Computed values

Task: estimate the DFT-r2SCAN result for monoclinic MoNb8Ti2 (space group C2/m, #12) (remark: metallic, and in good metals electrons carry most of the heat).
Answer: ratio of bulk modulus to shear modulus 3.97, longitudinal sound velocity 5.29 km s⁻¹, S-wave velocity V_S 2.30 km s⁻¹, average elastic wave velocity v_m 2.59 km s⁻¹, Debye temperature 297 K and minimum phonon thermal conductivity 0.81 W/m-K

Q: What does r²SCAN+U give for triclinic CaF6V (space group P-1, #2)?
A: The ratio of bulk modulus to shear modulus is 0.57, the longitudinal sound velocity is 3.13 km s⁻¹, the S-wave velocity V_S is 2.27 km s⁻¹, the average elastic wave velocity v_m is 2.45 km s⁻¹, the Debye temperature is 295 K and the minimum phonon thermal conductivity is 0.70 W/m-K.

Task: estimate the DFT-r2SCAN result for tetragonal magnesium thiogallate (space group I-42m, #121).
Answer: ratio of bulk modulus to shear modulus 2.00, longitudinal sound velocity 5.00 km s⁻¹, S-wave velocity V_S 2.74 km s⁻¹, average elastic wave velocity v_m 3.05 km s⁻¹, Debye temperature 325 K and minimum phonon thermal conductivity 0.74 W/m-K

Task: estimate the DFT-r2SCAN result for Pd9SnBi2 (space group P4/mmm) (remark: metallic, and in good metals electrons carry most of the heat).
Answer: ratio of bulk modulus to shear modulus 3.81, longitudinal sound velocity 4.02 km s⁻¹, S-wave velocity V_S 1.77 km s⁻¹, average elastic wave velocity v_m 2.00 km s⁻¹, Debye temperature 233 K and minimum phonon thermal conductivity 0.64 W/m-K

Q: What does r²SCAN+U give for tetragonal CaMn2O8Sr3 (space group P4mm, #99)?
A: The ratio of bulk modulus to shear modulus is 1.63, the longitudinal sound velocity is 7.09 km s⁻¹, the S-wave velocity V_S is 4.12 km s⁻¹, the average elastic wave velocity v_m is 4.57 km s⁻¹, the Debye temperature is 587 K and the minimum phonon thermal conductivity is 1.6 W/m-K.

Task: estimate the DFT-r2SCAN result for Zn5Al4 (space group I4/mmm) (remark: metallic, and in good metals electrons carry most of the heat).
Answer: ratio of bulk modulus to shear modulus 3.03, longitudinal sound velocity 4.97 km s⁻¹, S-wave velocity V_S 2.38 km s⁻¹, average elastic wave velocity v_m 2.68 km s⁻¹, Debye temperature 322 K and minimum phonon thermal conductivity 0.88 W/m-K

Q: What does DFT-r2SCAN give for LaYRhAg (space group F-43m) (remark: metallic, and in good metals electrons carry most of the heat)?
A: The ratio of bulk modulus to shear modulus is 4.98, the longitudinal sound velocity is 3.65 km s⁻¹, the S-wave velocity V_S is 1.45 km s⁻¹, the average elastic wave velocity v_m is 1.65 km s⁻¹, the Debye temperature is 171 K and the minimum phonon thermal conductivity is 0.44 W/m-K.

Task: estimate the r²SCAN+U result for orthorhombic Ni4O5Zn (space group Immm, #71).
Answer: ratio of bulk modulus to shear modulus 2.08, longitudinal sound velocity 7.09 km s⁻¹, S-wave velocity V_S 3.84 km s⁻¹, average elastic wave velocity v_m 4.28 km s⁻¹, Debye temperature 607 K and minimum phonon thermal conductivity 1.9 W/m-K

Task: estimate the r²SCAN+rVV10 result for CsInSb (space group C2/m).
Answer: ratio of bulk modulus to shear modulus 1.56, longitudinal sound velocity 2.79 km s⁻¹, S-wave velocity V_S 1.64 km s⁻¹, average elastic wave velocity v_m 1.82 km s⁻¹, Debye temperature 162 K and minimum phonon thermal conductivity 0.30 W/m-K

Q: What does DFT-r2SCAN give for CaBi2InO6 (space group R3)?
A: The ratio of bulk modulus to shear modulus is 2.90, the longitudinal sound velocity is 4.74 km s⁻¹, the S-wave velocity V_S is 2.30 km s⁻¹, the average elastic wave velocity v_m is 2.59 km s⁻¹, the Debye temperature is 314 K and the minimum phonon thermal conductivity is 0.86 W/m-K.

Task: estimate the DFT-r2SCAN result for orthorhombic CuLuO3 (space group Pnma, #62).
Answer: ratio of bulk modulus to shear modulus 2.17, longitudinal sound velocity 5.27 km s⁻¹, S-wave velocity V_S 2.82 km s⁻¹, average elastic wave velocity v_m 3.15 km s⁻¹, Debye temperature 423 K and minimum phonon thermal conductivity 1.2 W/m-K

Task: estimate the r²SCAN+rVV10 result for monoclinic C14H18N2O5Zn (space group C2/c, #15).
Answer: ratio of bulk modulus to shear modulus 2.70, longitudinal sound velocity 5.19 km s⁻¹, S-wave velocity V_S 2.58 km s⁻¹, average elastic wave velocity v_m 2.90 km s⁻¹, Debye temperature 433 K and minimum phonon thermal conductivity 1.4 W/m-K